When SrBiPtO6 (P312) is calculated with DFT (r2SCAN), the ε″ (interband, 3 eV) is 1.4 and the ε″ (interband, 5 eV) is 6.0.
We ran DFT (r2SCAN) on Ca8RhAg2 (C2/m) and found that its ε″ (interband, 3 eV) is 3.4 and its ε″ (interband, 5 eV) is 2.3.
We ran DFT (r2SCAN) on HoIrSn (P-62m) and found that its ε″ (interband, 0.5 eV) is 61, its ε″ (interband, 0.75 eV) is 25, its ε″ (interband, 1 eV) is 15, its ε″ (interband, 1.25 eV) is 16, its ε″ (interband, 1.5 eV) is 15 and its ε″ (interband, 2 eV) is 13.
When TaNi3S4 (P-43m) is calculated with DFT (r2SCAN), the ε″ (interband, 0.5 eV) is 20, the ε″ (interband, 0.75 eV) is 17, the ε″ (interband, 1 eV) is 14, the ε″ (interband, 1.25 eV) is 4.9, the ε″ (interband, 1.5 eV) is 5.5 and the ε″ (interband, 2 eV) is 2.7.
When V5Si2P (I4/mcm) is calculated with DFT (r2SCAN), the ε″ (interband, 3 eV) is 13 and the ε″ (interband, 5 eV) is 8.2.
When Ni4Rh4Cu (I4/mmm) is calculated with DFT (r2SCAN), the ε″ (interband, 3 eV) is 15 and the ε″ (interband, 5 eV) is 5.5.
We ran DFT (r2SCAN) on Y2Ru4IrB4 (Fmmm) and found that its ε″ (interband, 0.5 eV) is 78, its ε″ (interband, 0.75 eV) is 50, its ε″ (interband, 1 eV) is 31, its ε″ (interband, 1.25 eV) is 24, its ε″ (interband, 1.5 eV) is 18 and its ε″ (interband, 2 eV) is 12.
When Ag8In2Ga (C2/m) is calculated with DFT (r2SCAN), the ε″ (interband, 0.5 eV) is 92, the ε″ (interband, 0.75 eV) is 50, the ε″ (interband, 1 eV) is 30, the ε″ (interband, 1.25 eV) is 19, the ε″ (interband, 1.5 eV) is 15 and the ε″ (interband, 2 eV) is 12.
We ran r2SCAN+rVV10 on Rb4InGe3Br12 (Im-3m) and found that its ε″ (interband, 0.5 eV) is 0.00, its ε″ (interband, 0.75 eV) is 0.00, its ε″ (interband, 1 eV) is 0.13, its ε″ (interband, 1.25 eV) is 0.38, its ε″ (interband, 1.5 eV) is 1.6 and its ε″ (interband, 2 eV) is 1.6.
We ran DFT (r2SCAN) on La2MgPd2 (P4/mbm) and found that its ε″ (interband, 0.5 eV) is 73, its ε″ (interband, 0.75 eV) is 47, its ε″ (interband, 1 eV) is 32, its ε″ (interband, 1.25 eV) is 34, its ε″ (interband, 1.5 eV) is 22 and its ε″ (interband, 2 eV) is 12.
When LaGa2Al6 (P4/mmm) is calculated with DFT (r2SCAN), the ε″ (interband, 3 eV) is 16 and the ε″ (interband, 5 eV) is 3.7.
When Sc4Rh2PdZn (R-3m) is calculated with DFT (r2SCAN), the ε″ (interband, 3 eV) is 9.0 and the ε″ (interband, 5 eV) is 13.
When TiWRh6 (P-6m2) is calculated with DFT (r2SCAN), the ε″ (interband, 0.5 eV) is 62, the ε″ (interband, 0.75 eV) is 41, the ε″ (interband, 1 eV) is 35, the ε″ (interband, 1.25 eV) is 31, the ε″ (interband, 1.5 eV) is 35 and the ε″ (interband, 2 eV) is 44.
We ran DFT (r2SCAN) on ScRuGe (Pnma) and found that its ε″ (interband, 3 eV) is 15 and its ε″ (interband, 5 eV) is 9.6.
When Ni2PdPt3 (P4/mmm) is calculated with DFT (r2SCAN), the ε″ (interband, 0.5 eV) is 114, the ε″ (interband, 0.75 eV) is 69, the ε″ (interband, 1 eV) is 45, the ε″ (interband, 1.25 eV) is 35, the ε″ (interband, 1.5 eV) is 29 and the ε″ (interband, 2 eV) is 20.
When Sc2NiAu3 (P4mm) is calculated with DFT (r2SCAN), the ε″ (interband, 3 eV) is 15 and the ε″ (interband, 5 eV) is 9.5.